Ta3O8 [Pmc21] by HSE06 => unit cell volume (44 atoms) 590.0 Å³
KAlV3O8 [Cm] by PBE+U => volume of the unit cell (Z = 2) 290.4 Å³
LaSc2Ge3 [P-1] by r²SCAN => volume of the conventional unit cell (Z = 6) 795.6 Å³
fcc Cu by GGA-PBEsol => cell volume 45.40 Å³, number of atoms in the cell 4
Sr12IrTa7O32 [P1] by HSE06 => unit cell volume (52 atoms) 796.1 Å³, volume per atom 15.31 Å³
Al3N2As [I-4m2] by GGA-PBEsol => unit cell volume (12 atoms) 164.2 Å³
Sr2TiRuO6 [P4/mbm] by r²SCAN => unit cell volume 239.8 Å³, number of formula units Z 2
LiZr4TiGe4 [P4/m] by r²SCAN => volume of the conventional unit cell (Z = 1) 184.2 Å³, volume per atom 18.42 Å³
Na2CuGaF6 [C2/m] by r²SCAN => cell volume (Z = 2) 275.1 Å³, volume per atom 13.76 Å³
TiCu [P63/mmc] by SevenNet-l3i5 (machine-learned potential) => cell volume 59.67 Å³, number of formula units Z 2, volume per atom 14.92 Å³
InBAs2 [R3m] by PET-MAD-S 1.6 (machine-learned potential) => conventional cell volume (hexagonal axes, 12 atoms) 245.8 Å³, volume per atom 20.48 Å³
CaRuSi [P4/nmm] by r²SCAN => cell volume (6 atoms) 120.1 Å³